Computed values

P3̄m1 MgBr₂ (0001)/R3̄m Bi₂Se₃ (0001) | r²SCAN+rVV10 with HSE06 band edges | valence band offset (film relative to the substrate): -1.96 eV | conduction band offset (film relative to the substrate): 3.28 eV
Cmcm BaPdS2(110) on P63/mmc GaS(0001) | r²SCAN+rVV10 with HSE06 band edges | valence band offset (film relative to the substrate): 1.27 eV | conduction band offset (film relative to the substrate): 0.20 eV
R3̄m RbNdSe₂ (101̄4)/Fd3̄m Si (110) | r²SCAN+rVV10 with HSE06 band edges (remark: 4f levels left out) | valence band offset (film relative to the substrate): -1.00 eV | conduction band offset (film relative to the substrate): 0.393 eV
Pnma NdRhO3(100) on Pbca HfO2(010) | r²SCAN+rVV10 with HSE06 band edges (remark: 4f levels left out) | valence band offset (film relative to the substrate): 2.05 eV | conduction band offset (film relative to the substrate): -1.70 eV
Fm3̄m CdF₂ (110)/Pnma Ca₂GeO₄ (010) | r²SCAN+rVV10 with HSE06 band edges | valence band offset (film relative to the substrate): -2.28 eV | conduction band offset (film relative to the substrate): -2.51 eV
Fm-3m NaCl(100) on Cmc21 Bi2GeO5(110), fit 2 | r²SCAN+rVV10 with HSE06 band edges | valence band offset (film relative to the substrate): -0.875 eV | conduction band offset (film relative to the substrate): 2.28 eV
F-43m AlP(110) on Pmc21 InGaN2(100) [wurtzite (11-20)] | r²SCAN+rVV10 with HSE06 band edges | valence band offset (film relative to the substrate): 0.60 eV | conduction band offset (film relative to the substrate): 1.27 eV
Pbcn CaNb₂O₆ (010)/Fm3̄m CaF₂ (110), coincidence cell 2 | r²SCAN+rVV10 with HSE06 band edges | valence band offset (film relative to the substrate): 2.14 eV | conduction band offset (film relative to the substrate): -2.07 eV
F4̄3m BeSe (110)/R3m GeTe (112̄0) | r²SCAN+rVV10 with HSE06 band edges | valence band offset (film relative to the substrate): -1.49 eV | conduction band offset (film relative to the substrate): 1.14 eV
R3c LiTaO3(11-20) on Pm-3m LaAlO3(110) | r²SCAN+rVV10 with HSE06 band edges | valence band offset (film relative to the substrate): -0.468 eV | conduction band offset (film relative to the substrate): -0.0933 eV
Pnma SnSe (100)/Pnma ThSe₂ (101) | r²SCAN+rVV10 with HSE06 band edges | valence band offset (film relative to the substrate): 0.74 eV | conduction band offset (film relative to the substrate): 0.67 eV
P42/nmc ZrO2(001) on I4mm Pb2ZrTiO6(110) [perovskite (100)] | r²SCAN+rVV10 with HSE06 band edges | valence band offset (film relative to the substrate): -1.54 eV